DFT results

At the DFT-r2SCAN level, the strontium copper sulfide SrCu₂S₂ (space group Pnma) shows a root mean square displacement (RMSD) of Sr along the crystallographic a axis at 298 K of 0.107 Å, a square root of the b-axis mean-square displacement of Sr at 298 K of 0.092 Å, a r.m.s. amplitude of thermal vibration of Sr along the c-axis at T = 298 K of 0.088 Å, a root mean square displacement (RMSD) of Cu along the crystallographic a axis at 298 K of 0.117 Å, a square root of the b-axis mean-square displacement of Cu at 298 K of 0.124 Å and a r.m.s. amplitude of thermal vibration of Cu along the c-axis at T = 298 K of 0.127 Å.
According to DFT-r2SCAN, Gd2VO4(AsO4) (space group I-4m2) has a m_n* parallel to the (001) plane of 2.0 m₀ and an electron effective mass m_e* along the c direction of 3.7 m₀.
At the r2SCAN shifted to the HSE06 gap level, the bismuth titanium oxide Bi₄Ti₃O₁₂ (space group Cc) shows a direct optical absorption onset E_onset at 1 μm⁻¹ of 4.13 eV, a calculated absorption threshold measured from the band-gap energy of 0.35 eV, a direct optical absorption onset E_onset at 10 μm⁻¹ of 4.52 eV, a coefficient of direct absorption for 589 nm light of 0.00 per μm and an ideal solar cell efficiency for a 0.5 μm thick absorber with direct absorption only of 0.0 %.
At the r2SCAN+rVV10 level, the potassium cadmium arsenide KCdAs (space group P4/nmm) shows a K RMS displacement per axis at 298 K of 0.138 Å, a Cd RMS displacement per axis at 298 K of 0.119 Å and an As RMS displacement per axis at 298 K of 0.111 Å.
At the r2SCAN+U level, V2O3 (space group P-1) (at 300 K) shows a lattice contribution to the thermal conductivity parallel to a of 18 W/m-K, a lattice thermal conductivity along [010] of 14 W/m-K and a c-axis lattice thermal conductivity of 12 W/m-K.
According to r2SCAN+rVV10, non-crystalline Si₁₉.₇Al₁₃.₃Y₄.₉O₅₂.₈N₉.₃ (remark: a learned potential made the glass; this method failed its lab check; its conductivities tend to be low) has a vibrational thermal conductivity at 600 K in the Allen–Feldman model of 1.22 W/m-K.
According to r2SCAN+rVV10, the potassium terbium zirconium sulfide K₂Tb₂ZrS₆ (space group C2/m) (remark: 4f levels left out) has an E_hull of 0.0 meV per atom and a density ρ of 3.84 g/cm^3.
At the DFT-HSE06 level, the potassium copper tin silicide K₃CuSn₂Si₂ (space group Pmmn) shows a formation energy of -0.12 eV atom⁻¹.